Task: estimate the r2SCAN result for BaGa2TiO6 (barium gallium titanium oxide) (P21/c).
Answer: net moment per formula unit 0.00 μB

Q: What does PBEsol give for the Co-Pt-Cu compound CoPt4Cu3 (P3m1) (remark: another spin order may be lower)?
A: The net moment per formula unit is 2.46 μB.

Q: What does PBEsol+SOC give for AmP (americium phosphide) (R-3m) (remark: not the ground state)?
A: The net moment per formula unit is 0.00 μB.

Task: estimate the r2SCAN+U result for Ba2FeSbO6 (Fm-3m).
Answer: net moment per formula unit 0.00 μB

Task: estimate the HSE06 result for LuSc5IrO12 (lutetium scandium iridium oxide) (P1) (remark: another spin order may be lower).
Answer: net moment per formula unit 3.00 μB

Q: What does r2SCAN give for La3PbC (lanthanum lead carbide) (Pm-3m)?
A: The net moment per formula unit is 0.00 μB.

Task: estimate the r2SCAN result for Ba3Sn2O7 (barium tin oxide) (I4/mmm).
Answer: net moment per formula unit 0.00 μB

Task: estimate the r2SCAN+rVV10 result for Hg2CdBe3Te6 (Fdd2).
Answer: net moment per formula unit 0.00 μB